First-principles data

## YPd₂Au₅ (Pbam, #55)
r2SCAN meta-GGA results
energy above the convex hull: 15 meV per atom
atomisation energy per atom: 4.14 eV atom⁻¹
total DOS at the Fermi energy: 0.26 per eV per atom
unenhanced Sommerfeld coefficient γ: 4.88 mJ/(mol K²)
density: 15 g cm⁻³
formation energy E_f calculated with spin–orbit coupling (SOC): -0.461 eV atom⁻¹

## Sc5Ni2Ge (I4/mcm)
r2SCAN meta-GGA results
energy above the convex hull: 34 meV per atom
atomisation energy per atom: 4.68 eV atom⁻¹
total DOS at the Fermi energy: 0.96 per eV per atom
unenhanced Sommerfeld coefficient γ: 18.08 mJ/(mol K²)
density: 4.60 g cm⁻³

## Sc₆GaP₂S₃ (C2/m, #12)
r2SCAN meta-GGA results
energy above the convex hull: 45 meV per atom
atomisation energy per atom: 5.29 eV atom⁻¹
total DOS at the Fermi energy: 0.27 per eV per atom
unenhanced Sommerfeld coefficient γ: 7.8 mJ/(mol K²)
density: 3.69 g cm⁻³

## Co4Rh5 (I4/mmm)
r2SCAN meta-GGA results
energy above the convex hull: 70 meV per atom
atomisation energy per atom: 5.08 eV atom⁻¹
total DOS at the Fermi energy: 0.80 per eV per atom
unenhanced Sommerfeld coefficient γ: 17.10 mJ/(mol K²)
density: 10.81 g cm⁻³

## Nb₂NiRuSn₂ (I4̄2d, #122)
r2SCAN meta-GGA results
phonon entropy Sph(50 K): 12.6 J/(mol K)
phonon entropy Sph(100 K): 54.0 J/(mol K)
phonon entropy Sph(200 K): 131.4 J/(mol K)
phonon entropy Sph(298 K): 185.4 J/(mol K)
phonon entropy Sph(600 K): 286.2 J/(mol K)
phonon entropy Sph(1000 K): 361.8 J/(mol K)

## InCrZrS₃ (Cmcm, #63)
r2SCAN meta-GGA results
energy above the convex hull: 73 meV per atom
atomisation energy per atom: 4.55 eV atom⁻¹
total DOS at the Fermi energy: 0.24 per eV per atom
unenhanced Sommerfeld coefficient γ: 3.42 mJ/(mol K²)
density: 4.64 g cm⁻³

## ZnGa₂Sn (Cmcm, #63)
r2SCAN meta-GGA results
energy above the convex hull: 155 meV per atom
atomisation energy per atom: 2.45 eV atom⁻¹
total DOS at the Fermi energy: 0.31 per eV per atom
unenhanced Sommerfeld coefficient γ: 2.92 mJ/(mol K²)
density: 6.76 g cm⁻³
formation energy E_f calculated with spin–orbit coupling (SOC): 0.157 eV atom⁻¹

## Cs3In2H4 (C2/c)
r2SCAN+rVV10 results
energy above the convex hull: 72 meV per atom
atomisation energy per atom: 2.10 eV atom⁻¹
total DOS at the Fermi energy: 0.18 per eV per atom
unenhanced Sommerfeld coefficient γ: 3.87 mJ/(mol K²)
density: 3.86 g cm⁻³